First-principles data

According to r2SCAN+U, corundum-type Co$_2$O$_3$ has a B/G of 1.60, a P-wave velocity V$_P$ of 8.82 km/s, a shear sound velocity of 5.15 km/s, a v$_m$ of 5.71 km/s, a characteristic Debye temperature Θ of 834 K and a minimum lattice thermal conductivity of 2.6 W m⁻¹ K⁻¹.
At the DFT (r2SCAN) level, Ba2PtAu [P21/m] (remark: metallic, and in good metals electrons carry most of the heat) shows a B/G of 2.51, a P-wave velocity V$_P$ of 2.66 km/s, a shear sound velocity of 1.35 km/s, a v$_m$ of 1.52 km/s, a characteristic Debye temperature Θ of 143 K and a minimum lattice thermal conductivity of 0.30 W m⁻¹ K⁻¹.
At the r2SCAN+U level, BaNi$_3$(P$_2$O$_7$)$_2$ [No. 14] shows a B/G of 1.79, a P-wave velocity V$_P$ of 6.35 km/s, a shear sound velocity of 3.60 km/s, a v$_m$ of 4.00 km/s, a characteristic Debye temperature Θ of 523 K and a minimum lattice thermal conductivity of 1.5 W m⁻¹ K⁻¹.
At the DFT (r2SCAN) level, Ca$_3$GaN [No. 221] (remark: metallic, and in good metals electrons carry most of the heat) shows a B/G of 1.36, a P-wave velocity V$_P$ of 6.05 km/s, a shear sound velocity of 3.69 km/s, a v$_m$ of 4.08 km/s, a characteristic Debye temperature Θ of 428 K and a minimum lattice thermal conductivity of 0.93 W m⁻¹ K⁻¹.
According to DFT (r2SCAN), Y$_2$VPt$_3$Si$_4$ [No. 115] (remark: metallic, and in good metals electrons carry most of the heat) has a B/G of 2.38, a P-wave velocity V$_P$ of 5.19 km/s, a shear sound velocity of 2.70 km/s, a v$_m$ of 3.02 km/s, a characteristic Debye temperature Θ of 348 K and a minimum lattice thermal conductivity of 0.88 W m⁻¹ K⁻¹.
According to DFT (r2SCAN), Cu$_3$Si [No. 12] (remark: metallic, and in good metals electrons carry most of the heat) has a B/G of 2.85, a P-wave velocity V$_P$ of 5.51 km/s, a shear sound velocity of 2.69 km/s, a v$_m$ of 3.03 km/s, a characteristic Debye temperature Θ of 397 K and a minimum lattice thermal conductivity of 1.2 W m⁻¹ K⁻¹.
At the DFT (r2SCAN) level, BaSi$_6$N$_8$ [No. 44] shows a B/G of 1.49, a P-wave velocity V$_P$ of 9.17 km/s, a shear sound velocity of 5.45 km/s, a v$_m$ of 6.04 km/s, a characteristic Debye temperature Θ of 786 K and a minimum lattice thermal conductivity of 2.1 W m⁻¹ K⁻¹.
At the DFT (r2SCAN) level, Ca5Au4In [P4/mmm] (remark: metallic, and in good metals electrons carry most of the heat) shows a B/G of 2.22, a P-wave velocity V$_P$ of 3.31 km/s, a shear sound velocity of 1.75 km/s, a v$_m$ of 1.96 km/s, a characteristic Debye temperature Θ of 201 K and a minimum lattice thermal conductivity of 0.45 W m⁻¹ K⁻¹.
At the r2SCAN+rVV10 level, Sr5Ge2Te2 [Cmce] shows a B/G of 1.48, a P-wave velocity V$_P$ of 3.92 km/s, a shear sound velocity of 2.34 km/s, a v$_m$ of 2.59 km/s, a characteristic Debye temperature Θ of 241 K and a minimum lattice thermal conductivity of 0.47 W m⁻¹ K⁻¹.
According to r2SCAN+rVV10, K$_3$TlCl$_6$ [No. 14] has a B/G of 2.88, a P-wave velocity V$_P$ of 3.03 km/s, a shear sound velocity of 1.47 km/s, a v$_m$ of 1.66 km/s, a characteristic Debye temperature Θ of 160 K and a minimum lattice thermal conductivity of 0.35 W m⁻¹ K⁻¹.
At the DFT (r2SCAN) level, Ca$_2$Au$_2$ZnIn$_3$ [No. 8] (remark: metallic, and in good metals electrons carry most of the heat) shows a B/G of 2.01, a P-wave velocity V$_P$ of 3.69 km/s, a shear sound velocity of 2.02 km/s, a v$_m$ of 2.25 km/s, a characteristic Debye temperature Θ of 237 K and a minimum lattice thermal conductivity of 0.54 W m⁻¹ K⁻¹.
At the r2SCAN+rVV10 level, C16H10Br12 [P-1] shows a B/G of 1.78, a P-wave velocity V$_P$ of 2.59 km/s, a shear sound velocity of 1.47 km/s, a v$_m$ of 1.63 km/s, a characteristic Debye temperature Θ of 190 K and a minimum lattice thermal conductivity of 0.47 W m⁻¹ K⁻¹.
At the r2SCAN+rVV10 level, SbSeI [No. 62] shows a B/G of 1.90, a P-wave velocity V$_P$ of 2.51 km/s, a shear sound velocity of 1.39 km/s, a v$_m$ of 1.55 km/s, a characteristic Debye temperature Θ of 146 K and a minimum lattice thermal conductivity of 0.29 W m⁻¹ K⁻¹.
At the DFT (r2SCAN) level, Sr$_4$Mg$_3$Al$_5$ [No. 194] (remark: metallic, and in good metals electrons carry most of the heat) shows a B/G of 1.27, a P-wave velocity V$_P$ of 5.18 km/s, a shear sound velocity of 3.21 km/s, a v$_m$ of 3.54 km/s, a characteristic Debye temperature Θ of 354 K and a minimum lattice thermal conductivity of 0.73 W m⁻¹ K⁻¹.
According to r2SCAN+U, Cu$_2$AlCrO$_4$ [No. 164] has a B/G of 2.48, a P-wave velocity V$_P$ of 7.14 km/s, a shear sound velocity of 3.66 km/s, a v$_m$ of 4.09 km/s, a characteristic Debye temperature Θ of 559 K and a minimum lattice thermal conductivity of 1.7 W m⁻¹ K⁻¹.
According to DFT (r2SCAN), Hf$_6$MnAs$_2$ [No. 189] (remark: metallic, and in good metals electrons carry most of the heat) has a B/G of 1.85, a P-wave velocity V$_P$ of 4.27 km/s, a shear sound velocity of 2.39 km/s, a v$_m$ of 2.66 km/s, a characteristic Debye temperature Θ of 297 K and a minimum lattice thermal conductivity of 0.71 W m⁻¹ K⁻¹.
According to DFT (r2SCAN), LiLaTiO$_4$ [No. 129] has a B/G of 2.15, a P-wave velocity V$_P$ of 6.46 km/s, a shear sound velocity of 3.46 km/s, a v$_m$ of 3.87 km/s, a characteristic Debye temperature Θ of 499 K and a minimum lattice thermal conductivity of 1.4 W m⁻¹ K⁻¹.
At the DFT (r2SCAN) level, Fe$_2$Rh$_3$ [No. 139] (remark: metallic, and in good metals electrons carry most of the heat) shows a B/G of 2.18, a P-wave velocity V$_P$ of 5.87 km/s, a shear sound velocity of 3.13 km/s, a v$_m$ of 3.50 km/s, a characteristic Debye temperature Θ of 436 K and a minimum lattice thermal conductivity of 1.2 W m⁻¹ K⁻¹.
According to r2SCAN+rVV10, C$_6$H$_3$O$_3$NI$_2$ [No. 2] has a B/G of 1.87, a P-wave velocity V$_P$ of 2.83 km/s, a shear sound velocity of 1.58 km/s, a v$_m$ of 1.76 km/s, a characteristic Debye temperature Θ of 217 K and a minimum lattice thermal conductivity of 0.57 W m⁻¹ K⁻¹.
According to DFT (r2SCAN), NbSbO$_4$ [No. 33] has a B/G of 1.69, a P-wave velocity V$_P$ of 4.77 km/s, a shear sound velocity of 2.74 km/s, a v$_m$ of 3.04 km/s, a characteristic Debye temperature Θ of 380 K and a minimum lattice thermal conductivity of 1.0 W m⁻¹ K⁻¹.
According to DFT (r2SCAN), La$_2$VRh$_3$As$_4$ [No. 115] (remark: metallic, and in good metals electrons carry most of the heat) has a B/G of 2.47, a P-wave velocity V$_P$ of 4.90 km/s, a shear sound velocity of 2.52 km/s, a v$_m$ of 2.82 km/s, a characteristic Debye temperature Θ of 315 K and a minimum lattice thermal conductivity of 0.78 W m⁻¹ K⁻¹.
At the DFT (r2SCAN) level, MgBeSe$_2$ [No. 122] shows a B/G of 2.08, a P-wave velocity V$_P$ of 5.25 km/s, a shear sound velocity of 2.84 km/s, a v$_m$ of 3.17 km/s, a characteristic Debye temperature Θ of 341 K and a minimum lattice thermal conductivity of 0.79 W m⁻¹ K⁻¹.
At the DFT (r2SCAN) level, LaRh$_2$GeP [No. 129] (remark: metallic, and in good metals electrons carry most of the heat) shows a B/G of 2.67, a P-wave velocity V$_P$ of 5.24 km/s, a shear sound velocity of 2.62 km/s, a v$_m$ of 2.94 km/s, a characteristic Debye temperature Θ of 336 K and a minimum lattice thermal conductivity of 0.86 W m⁻¹ K⁻¹.
At the DFT (r2SCAN) level, RbEuP$_4$O$_{12}$ [No. 14] shows a B/G of 1.69, a P-wave velocity V$_P$ of 5.27 km/s, a shear sound velocity of 3.03 km/s, a v$_m$ of 3.37 km/s, a characteristic Debye temperature Θ of 418 K and a minimum lattice thermal conductivity of 1.1 W m⁻¹ K⁻¹.